Calculated properties

| formula | symmetry | system | method | remark | result | experiment |
|---|---|---|---|---|---|---|
| Ca3Pd4Ge4 | I-43m | - | r²SCAN | - | mean Bader charge (Ca) 1.41 e; mean Bader charge (Pd) -0.80 e; mean Bader charge (Ge) -0.26 e | - |
| cubic cadmium selenide (CdSe) | Fm$\bar{3}$m, cubic | under biaxial strain of -2.4% in the (110) plane | vdW-DF-cx | - | lowest optical phonon at the zone centre (negative if imaginary) 97.57 cm⁻¹ | - |
| CaRu2Zn2C | P4/mmm | - | r²SCAN | - | unscreened plasma energy of free electrons 3.39 eV; least unscreened plasma energy over polarisations 3.22 eV; lowest plasmon 12.64 eV; sunlight absorbed by an opaque piece 49 %; daylight through a 10 nm film 28 %; width of hyperbolic range 0.00 eV | - |
| C4H4CuN4O6 | Pmna | - | r²SCAN+rVV10 | - | mean Bader basin volume (Cu) 10.4 Å³; mean Bader basin volume (C) 9.1 Å³; mean Bader basin volume (O) 15.1 Å³; mean Bader basin volume (N) 8.8 Å³; mean Bader basin volume (H) 5.4 Å³ | - |
| rh-indium(III) oxide | - | shear strain of +2.25% between the [1$\bar{1}$00] and [11$\bar{2}$0] directions | r²SCAN | - | mean electron effective mass 0.19 m_e | unstrained In2O3 (Ia-3): electron mass 0.3 m_e (density-of-states) |
| monoclinic Tl$_2$LaYS$_4$ | P2/m, monoclinic | - | r²SCAN+rVV10 | - | energy above hull 17 meV/atom; cohesive energy 4.92 eV/atom; density 5.81 g/cm³; formation energy with spin-orbit coupling -1.687 eV/atom | - |
| La2Zn6Ge3 | P-62m | - | r²SCAN | - | thermal expansion at 300 K (a) 15.1 ppm/K; thermal expansion at 300 K (b) 15.1 ppm/K; thermal expansion at 300 K (c) 19.6 ppm/K | - |
| tetragonal BeIn$_2$Se$_4$ | I$\bar{4}$2m, tetragonal | - | r²SCAN+rVV10 | - | energy above hull 0.0 meV/atom; cohesive energy 3.61 eV/atom; density 5.14 g/cm³ | - |
| theta-Al2O3 | C2/m | vacancy of O next to interstitial H | HSE06 | the atom fills the vacancy | binding energy (positive if they attract) (Fermi level at mid-gap) 2.13 eV | - |
| orthorhombic NaPdUS$_3$ | Cmcm, orthorhombic | - | r²SCAN shifted to the HSE06 gap | - | calculated onset above band gap 0.21 eV; onset of direct absorption at 10 per μm 1.46 eV; direct absorption at 589 nm 30 per μm; efficiency of an ideal solar cell 0.5 μm thick by direct absorption 27.1 % | - |
| CaMg3Zn3 | P63/m | - | r²SCAN | - | reflectance (450 nm) 76 %; reflectance (550 nm) 78 %; reflectance (633 nm) 78 %; reflectance (650 nm) 78 % | - |
| karelianite (vanadium(III) oxide) | - | - | rVV10 | - | bulk modulus 207 GPa | bulk modulus 175 GPa (karelianite, corundum type, 300 K) |